{"compound": "LaGaSe2", "space_group": "Pm, No. 6", "method": "a photovoltaic cell's simulation (drift-diffusion, with HSE06's gap and AMSET on r²SCAN's bands)", "power conversion efficiency under 405 nm laser illumination [%]": 13.8, "FF under 405 nm laser irradiation [%]": 75, "zero-bias spectral responsivity (SR) at a laser wavelength of 405 nm [mA/W]": 327, "open-circuit voltage under 405 nm laser illumination [V]": 0.56}